* Ba16Co15CrO48 in P-1: r2SCAN+U cell volume V 1069 Å³, number of atoms in the cell 80
* Al<sub>4</sub>NAs<sub>3</sub> in No. 25: PET-OMat-S (machine-learned potential) cell volume V (8 atoms) 155.8 Å³
* SrPb<sub>2</sub>Zr<sub>3</sub>O<sub>9</sub> in No. 38: PBEsol cell volume V 431.4 Å³, number of formula units Z 2
* SrZn<sub>2</sub>P in No. 119: r2SCAN cell volume 174.2 Å³, number of formula units Z 2, volume per atom 21.78 Å³
* MnSnSe<sub>4</sub> in No. 2: BEEF-vdW unit cell volume (Z = 1) 158.9 Å³, volume per atom 26.49 Å³
* Sr2AuBrF2 in P4mm: PBE cell volume 135.6 Å³, number of formula units Z 1, volume per atom 22.60 Å³
* La<sub>2</sub>O<sub>2</sub>Te in No. 164: PBEsol unit cell volume 109.2 Å³, number of atoms in the cell 5, volume per atom 21.84 Å³
* Cd<sub>3</sub>ZnS<sub>2</sub>Se<sub>2</sub> in No. 8: LDA volume of the conventional unit cell (16 atoms) 393.0 Å³, volume per atom 24.56 Å³